Calculated properties

## LiSi2N3 in Cmc21, at 300 K
r²SCAN results
phonon thermal conductivity in the a direction inside one 100 nm grain: 23 W/(m K)
lattice thermal conductivity along the b axis within a single 100 nm grain: 28 W/(m K)
κL ∥ c (within one 100 nm grain): 30 W/(m K)

## CaF₆Zr in Cmme, #67
r²SCAN results
per-atom electron population of the occupied Zr(4d) states: 1.5
band center ε_4d − E_VBM of occupied Zr states: -2.92 eV
per-atom electron population of the occupied F(2p) states: 5.6
band center ε_2p − E_VBM of occupied F states: -1.69 eV